First-principles data

| compound | space group | system | experiment | theory | remark | result |
|---|---|---|---|---|---|---|
| SrMg14VO16 | Pmmm | - | - | r2SCAN+U | - | V 3d orbital occupancy per atom 3.6; occupied V 3d band center relative to the valence band maximum -1.22 eV; O 2p orbital occupancy per atom 5.5; occupied O 2p band center relative to the valence band maximum -5.17 eV |
| SrBi2Cu2O4Te2 | I4/mmm | - | - | r2SCAN+rVV10 | - | Vzz at the Sr nucleus -8.59 ×10²¹ V/m²; EFG asymmetry (Sr) 0.00; magnitude of the Sr quadrupole coupling constant 63.3 MHz; max. NQR freq. (Sr) 10.6 MHz; Vzz at the Bi nucleus -26.3 ×10²¹ V/m²; EFG asymmetry (Bi) 0.00 |
| CaAl2Si2O8 | P-1 | - | CaAl2Si2O8 (anorthite, P-1): formation enthalpy -983.6 kcal/mol (single crystal, 298 K) | r²SCAN | - | E_f -3.2 eV atom⁻¹ |
| CsScP2SeS6 | C2 | - | - | r2SCAN+rVV10 | - | effective electron mass along a* 0.55 m₀; electron effective mass me* along the b direction 0.74 m₀; c-axis electron effective mass 9.4 m₀ |
| CuAlSe2(101) deposited on MgGeP2(101), fit 2 | - | - | - | HSE06 | this method missed its lab check | CBO (CuAlSe2 − MgGeP2) 0.26 eV |
| LaCr2SiGeC | P4mm | - | - | PBEsol+DMFT | - | largest local d moment surviving at long times in the paramagnet 0.987 Bohr magnetons; largest instantaneous d-shell magnetic moment 2.162 Bohr magnetons; quasiparticle mass enhancement 2.044 |
| SrHfTeO6 | P-31c | - | - | r²SCAN | - | specific isochoric heat capacity cv at T = 298 K 0.345 kJ/(kg K) |
| LaMnAl6 | P4/mmm | - | - | MACE-MPA-0 (machine-learned potential) | - | lowest zone-center optical phonon frequency (negative if imaginary) 97.36 cm^-1 |
| Sr2SnN2 | Cmce | at 600 K | - | r²SCAN | - | median heat-carrier MFP 17 nm; median phonon group velocity (heat-carrying modes) 2.6 km/s; median relaxation time τ of the heat carriers 6.4 ps |
| InSe2 | P-3m1 | - | - | rev-vdW-DF2 | - | cell volume per atom 25 Å^3/atom |
| ordered CdTe0.875Se0.125 | F-43m | samarium on the cadmium site (Sm_{Cd}), site 16e at 0.62 0.62 0.62 | - | r2SCAN+rVV10 with HSE06 band edges | 4f levels left out | (+1/0) CTL above the VBM 1.38 eV; (+1/0) CTL below the CBM 0.01 eV |
| Ra2NF | R-3m | - | - | r²SCAN | - | shear modulus μ 21 GPa; Young's modulus of elasticity 56 GPa |